silver platinum iridium oxide AgPtIrO6 [P-31c, No. 163]
functional: DFT-r2SCAN
volume of the conventional unit cell (18 atoms): 217.4 Å³
volume per atom: 12.08 Å³

Ta2WC3 [Immm]
functional: DFT-r2SCAN
volume of the unit cell (12 atoms): 130.2 Å³

MgZnO2 [Pmn21]
functional: DFT (LDA)
unit-cell volume: 93.11 Å³
number of formula units Z: 2

NbO2F [Imma]
functional: DFT-HSE06
unit cell volume: 240.6 Å³
number of formula units Z: 4

Pb2GeS4 [P2_1/c, No. 14]
functional: r²SCAN+rVV10
unit-cell volume (28 atoms): 714.3 Å³

gallium aluminum phosphide GaAl2P3 [Cc, No. 9]
functional: DFT-r2SCAN
unit cell volume: 490.3 Å³
number of atoms in the cell: 24

manganese hafnium antimonide MnHfSb2 [P-3m1, No. 164]
functional: PET-OMat-S (machine-learned potential)
volume of the unit cell (4 atoms): 89.21 Å³

osmium dioxide [Pbcn, No. 60]
functional: DFT-PBEsol
unit cell volume: 123.1 Å³
number of atoms in the cell: 12

YSc3Al4Si4 [Cm]
functional: SevenNet-0 (machine-learned potential)
unit cell volume (Z = 2): 433.7 Å³
volume per atom: 18.07 Å³

WVN2 [P63/mmc]
functional: PET-OMat-S (machine-learned potential)
unit cell volume (8 atoms): 75.42 Å³

intermetallic W2RuAl5 [P4/mmm, No. 123]
functional: MACE-MPA-0 (machine-learned potential)
unit cell volume: 118.4 Å³
number of formula units Z: 1
volume per atom: 14.79 Å³

ordered LaTa0.5Nb0.5O4 [Cm, No. 8]
functional: DFT-r2SCAN
volume of the unit cell (24 atoms): 328.3 Å³
volume per atom: 13.68 Å³

Ce2NiO2Se2 [P-4m2, No. 115]
functional: DFT-r2SCAN
cell volume V (Z = 1): 124.4 Å³
volume per atom: 17.77 Å³

BaSrPdHg [F-43m]
functional: r²SCAN+rVV10
unit cell volume (16 atoms): 474.4 Å³

GaLuO3 [R3m]
functional: DFT-r2SCAN
cell volume V (hexagonal axes): 191.5 Å³
number of atoms in the cell: 15

palladium bismuth manganese oxide PdBi2MnO6 [C2/c, No. 15]
functional: PBE+U
cell volume: 533.6 Å³
number of formula units Z: 4
volume per atom: 13.34 Å³

cuprous aluminate [I-42d, No. 122]
functional: DFT (LDA)
volume of the conventional unit cell (16 atoms): 167.4 Å³

sodium lead lanthanum selenide NaPb2LaSe4 [Imma, No. 74]
functional: DFT-r2SCAN
volume of the unit cell (Z = 4): 932.8 Å³
volume per atom: 29.15 Å³

RuNi [Pmmn]
functional: HISS
volume of the conventional unit cell: 47.05 Å³
number of atoms in the cell: 4

NiCoCrNbO6 [R3]
functional: r²SCAN+rVV10
unit cell volume (hexagonal axes, 30 atoms): 306.3 Å³

ordered Cs0.5Na0.5S [Imm2, No. 44]
functional: DFT-PBEsol
unit cell volume (8 atoms): 283.6 Å³
volume per atom: 35.45 Å³

intermetallic Hf4Nb3 [I4/mmm, No. 139]
functional: DFT-r2SCAN
volume of the unit cell: 284.9 Å³
number of atoms in the cell: 14

D022-MgAl3 [I4/mmm, No. 139]
functional: r²SCAN+rVV10
cell volume V (8 atoms): 138.0 Å³

C15 ZrZn2 [Fd-3m]
functional: DFT-PBEsol
unit cell volume: 386.6 Å³
number of atoms in the cell: 24
volume per atom: 16.11 Å³

CsAgCuNbTe4 [Ama2]
functional: DFT-r2SCAN
unit cell volume (Z = 4): 1126 Å³

ordered Cd0.25Hg0.75S0.5Se0.5 [P3m1, No. 156]
functional: DFT-PBEsol
unit cell volume: 216.5 Å³
number of atoms in the cell: 8

barium copper germanide BaCuGe3 [I4mm, No. 107]
functional: PET-OMat-S (machine-learned potential)
cell volume: 218.4 Å³
number of formula units Z: 2

potassium lead selenide K2Pb2Se5 [C2/c, No. 15]
functional: PET-OMat-S (machine-learned potential)
unit cell volume (36 atoms): 1133 Å³

lutetium lead germanide Lu5Pb3Ge [Cmc2_1, No. 36]
functional: DFT-r2SCAN
unit cell volume (Z = 4): 950.0 Å³

lead(IV) sulfide [P6_3mc, No. 186]
functional: rev-vdW-DF2
volume of the conventional unit cell: 142.0 Å³
number of formula units Z: 2

H-phase Ti2AlC
functional: PET-MAD-S 1.6 (machine-learned potential)
unit cell volume: 111.1 Å³
number of atoms in the cell: 8

SiO2 [Fd-3m]
functional: PET-OMAD-S+D3(BJ) (machine-learned potential)
unit-cell volume (24 atoms): 408.8 Å³
volume per atom: 17.04 Å³